First-principles data

Compound & Space group & Functional & Remark & Total spin moment [μB/formula unit] \\
\hline
rhombohedral intermetallic TiMoCo3Al3 & R-3m, no. 166 & PBEsol & another spin order may be lower & 1.09 \\